Calculated properties

Within r2SCAN+rVV10, Re(10-10) (P63/mmc) deposited on ZrO2(110) (P21/c) is found to have a shortest interatomic distance across the interface of 2.00 Å and a potential step due to the interface dipole of 1.48 eV. Within r2SCAN+U+rVV10, Ni4ScSb3O12(10-1) surface (No. 1) is found to have an E_surf of 1.32 J/m^2. Within r²SCAN, BaAgO2 (No. 123) is found to have an Ag 4d partial density of states at the Fermi level per eV per Ag atom of 0.21, a Ba 5d partial density of states at the Fermi level per eV per Ba atom of 0.006 and an O 2p partial density of states at the Fermi level per eV per O atom of 0.15. Within r²SCAN, LaYRh4Si4 (No. 123) is found to have a zz component of the La electric-field-gradient tensor in its principal axis system of -8.36 ×10²¹ V/m², an EFG asymmetry parameter η at the La site of 0.00, a La quadrupolar coupling constant CQ (absolute value) of 41.6 MHz, a max. NQR freq. (La) of 8.92 MHz, a zz component of the Y electric-field-gradient tensor in its principal axis system of -2.83 ×10²¹ V/m² and an EFG asymmetry parameter η at the Y site of 0.00. HfTi6Mn2 (No. 12) was studied in r²SCAN, where its zz component of the Hf electric-field-gradient tensor in its principal axis system equals -13.6 ×10²¹ V/m², its EFG asymmetry parameter η at the Hf site equals 0.32, its Hf quadrupolar coupling constant CQ (absolute value) equals 1110 MHz, its max. NQR freq. (Hf) equals 235 MHz, its zz component of the Mn electric-field-gradient tensor in its principal axis system equals 2.13 ×10²¹ V/m² and its EFG asymmetry parameter η at the Mn site equals 0.28. chalcopyrite MgGeAs2 (temperature: 300) was studied in GGA-PBEsol, where its lattice thermal conductivity κl parallel to c at T = 300 K from Boltzmann transport calculations with the PBEsol functional equals 9.51 W/(m·K). Within r2SCAN+rVV10, C3H7NO5 (P21/c) is found to have an E_form of -0.84 eV/atom. Within r²SCAN, La3Mg2Sn4 (No. 12) is found to have an Im ε_inter at ħω = 3 eV of 17 and an Im ε_inter at ħω = 5 eV of 7.2. Within r²SCAN, a (0001) film of TaNb2Co9 (about 12 Å thick (on the ordered crystal's own axes), with Al for the outermost Co) is found to have a net spin moment of 0.25 μ_B/atom. A neutral vacancy on the Ti sublattice (V_Ti) (site 1 of 2) in TiMoC (No. 160) (supercell size: 24 atoms, reference: pure elements) was studied in r²SCAN, where its E_form equals 4.06 eV. Co3O2(BO3) ludwigite was studied in r2SCAN+U, where its shear modulus of elasticity equals 77 GPa and its Young modulus equals 204 GPa. In4Ga2Te3Se3 (No. 8) was studied in PET-OMat-S+D3(BJ) (machine-learned potential), where its isotropic shear modulus μ (Hill approximation) equals 15.21 GPa, its Young's modulus E in the Hill approximation equals 38.35 GPa and its νH equals 0.261.